{"formula": "cubic Na₃BiO₃", "sg": "I-43m", "xc": "DFT-r2SCAN", "bulk modulus [GPa]": 45}
{"formula": "orthorhombic Ca₈Pt₂Au₃", "sg": "Cmmm", "xc": "DFT-r2SCAN", "reflectance (450 nm) [%]": 54, "reflectance (550 nm) [%]": 66, "reflectance (633 nm) [%]": 70, "reflectance (650 nm) [%]": 70}
{"formula": "GdPS4", "sg": "I41/acd", "xc": "DFT-r2SCAN", "Neel temperature [K]": 4.4, "mean field temperature [K]": 5.9, "Curie Weiss temperature [K]": -2.4, "magnon bandwidth [meV]": 0.57, "fastest magnon speed [km/s]": 0.18}
{"formula": "RbBiCuCl6", "sg": "C2", "xc": "r²SCAN+rVV10", "net moment [μB per atom]": 0.11}
{"formula": "tetragonal Ba₃InS₄Cl", "sg": "I4/mcm", "xc": "B3LYP", "calculated least direct gap [eV]": 4.31}
{"formula": "Na6CeO5", "sg": "Cmcm", "xc": "DFT-r2SCAN", "bulk modulus [GPa]": 62}
{"formula": "MgSnN2", "sg": "P-4m2", "xc": "r²SCAN+rVV10", "density [g/cm³]": 5.15, "energy above competing phases [meV/atom]": 29, "cohesive energy [eV/atom]": 4.25}
{"formula": "monoclinic K₂CaCu₆O₂(AsO₄)₄", "sg": "C2", "xc": "r²SCAN+U", "energy of formation [eV per atom]": -1.49}